Computed values

Formula	Symmetry	Theory	Result
tetragonal TiNi₆Ge	P4/mmm	r²SCAN	unit cell volume 89.60 Å³; number of atoms in the cell 8
Ba2AgSi	R3m	MACE-MPA-0 (machine-learned potential)	unit-cell volume (hexagonal axes) 492.6 Å³; number of formula units Z 3; volume per atom 41.05 Å³